Compound, Space group, Method, Equilibrium volume V_0 from ML force field relaxation only (no DFT relaxation) [A^3/atom], MLFF formation energy E_form of the MLFF-optimised structure without DFT re-optimisation [eV atom⁻¹], "Machine-learned force field energy above the hull of competing phases (MLFF-optimised geometry, not optimised by DFT) [meV atom⁻¹]"
orthorhombic ordered Mg0.2Zn0.8S, "Pmn2_1, no. 31", "a learned potential, on a structure that the potential relaxed and DFT didn't", 19.22, -1.121, 51
rhombohedral NaTi2SbO6, "R3, no. 146", "a learned potential, on a structure that the potential relaxed and DFT didn't", 11.65, -2.620, 38
hexagonal Ti2TaWC4, "P6_3mc, no. 186", "a learned potential, on a structure that the potential relaxed and DFT didn't", 10.32, -0.658, 78